DFT-r2SCAN predicts that Zn2Al4Si5O18 [No. 66] has a unit cell volume of 1567 Å³ and a number of formula units Z of 4.

DFT-r2SCAN predicts that Y12Co7 [Im-3] has a unit cell volume (Z = 2) of 908.6 Å³.

DFT-r2SCAN gives Au3Ag [No. 25] a unit cell volume of 70.04 Å³ and a number of atoms in the cell of 4.

r2SCAN+D3(BJ) predicts that Ta3C2As [No. 194] has a unit cell volume of 154.7 Å³ and a number of atoms in the cell of 12.

mBEEF predicts that SrPtGa [P-6m2] has a unit cell volume (3 atoms) of 73.33 Å³.

DFT-r2SCAN predicts that Li2TcCl6 [No. 148] has a unit cell volume (hexagonal axes) of 605.9 Å³, a number of formula units Z of 3 and a volume per atom of 22.44 Å³.

MACE-MPA-0 (machine-learned potential) gives MgCN2 [R-3m] a unit cell volume (hexagonal axes, Z = 3) of 138.2 Å³ and a volume per atom of 11.52 Å³.

PET-OMat-S (machine-learned potential) gives CoPt2Si6 [Immm] a unit cell volume (18 atoms) of 271.0 Å³.

DFT-PBEsol gives Sb [Im-3m] a unit cell volume (2 atoms) of 51.83 Å³.

DFT-r2SCAN predicts that Na2Cd2Si2O7 [C2] has a unit cell volume (26 atoms) of 368.7 Å³ and a volume per atom of 14.18 Å³.

DFT-PBE gives M'-type YTaO4 a unit cell volume (Z = 2) of 150.7 Å³.

PBE+U predicts that Ba4Co6MoO16 [No. 42] has a unit cell volume (Z = 4) of 1992 Å³.

DFT (LDA) predicts that CdI2-type ZrSe2 has a unit cell volume of 71.33 Å³ and a number of formula units Z of 1.

r2SCAN+U gives MnNbCl6 [No. 148] a unit cell volume (hexagonal axes, 24 atoms) of 571.7 Å³ and a volume per atom of 23.82 Å³.

AM05 gives α-SnS [No. 62] a unit cell volume of 191.1 Å³, a number of atoms in the cell of 8 and a volume per atom of 23.88 Å³.

DFT-r2SCAN gives Ag2PdGaF6 [No. 2] a unit cell volume (Z = 1) of 132.2 Å³.